Within HSE06 hybrid DFT, Rb2VAs2 [Ibam] is found to have a calculated Eg^dir of 0.82 eV.
Within r2SCAN+rVV10 with HSE06 band edges, Co on Zn's site in CaZn2Sb2 [P-3m1] (in the growth that favours it most) (remark: further charges may be stable) is found to have a defect formation energy with EF halfway between the VBM and CBM of 0.63 eV.
Within r2SCAN meta-GGA, Au3Ag2 [P4/m] is found to have a unit cell dimension a of 6.491 Å, a c of 4.127 Å, a density ρ of 15.41 g/cm^3, an average nearest-neighbor distance ⟨dNN⟩ of 2.898 Å and a min. internuclear distance of 2.895 Å.
Within rev-vdW-DF2, rocksalt lutetium bismuthide is found to have a cell volume per atom of 30 Å3/atom.
Within r2SCAN meta-GGA, SrCuAsSe3 [P21/m] is found to have an electronic band gap at the r2SCAN level without SOC of 0.08 eV.
Na2Al(OH)4Cl [P4/nmm] was studied in r2SCAN meta-GGA, where its nearest-neighbour bond length d(O–H) equals 0.97 Å, its nearest-neighbour bond length d(Al–O) equals 1.77 Å, its nearest-neighbour bond length d(H–Cl) equals 2.32 Å and its nearest-neighbour bond length d(Na–O) equals 2.40 Å.
strontium tellurite (SrTeO3) [P21/c] was studied in HSE06 hybrid DFT, where its calculated Eg^dir equals 5.07 eV.
Within WC, Hg2Zn3Se2S2Te [Pm] (remark: doubtful: it includes the strain energy of another functional's geometry) is found to have a mixing energy relative to Hg2Zn3Se4Te and Hg2Zn3S4Te in the R3m structure of 3.468 meV/atom.
AcAs [Fm-3m] was studied in r2SCAN meta-GGA, where its κph,a (300 K, r2SCAN BTE) equals 10.10 W/(m K), its b-axis κl at T = 300 K obtained by solving the BTE with the r²SCAN functional equals 10.10 W/(m K), its r2SCAN BTE lattice thermal conductivity along c at 300 K equals 10.10 W/(m K), its phonon MFP at 50% of cumulative κL at 300 K from the Boltzmann transport equation with r2SCAN equals 49.1 nm, its isotropic average of the lattice thermal conductivity tensor at 300 K without isotopic disorder (phonon Boltzmann equation, r2SCAN meta-GGA) equals 10.10 W/(m K) and its four-phonon scattering rate of heat-carrying phonons normalized to their total rate at 300 K (Boltzmann equation, r2SCAN functional) equals 11.9 %.
The dilute limit of Al doping in Ta4N5 [I4/m] was studied in r2SCAN meta-GGA (remark: it replaces Ta), where its solution energy referenced to the solute chemical potential at saturation equals 0.97 eV and its misfit volume ΔV equals -3.2 Å³ per solute atom.
Within HSE06 hybrid DFT, CrICl2 [C2/m] is found to have a maximum absolute site-projected moment within Cr spheres of 2.84 Bohr magnetons.
α-tin was studied in HSE06 with spin–orbit coupling, where its undoped thermopower S at 300 K with relaxation time inversely proportional to the DOS equals -62 uV/K, its undoped thermopower S at 600 K with relaxation time inversely proportional to the DOS equals -53 uV/K and its undoped thermopower S at 900 K with relaxation time inversely proportional to the DOS equals -50 uV/K.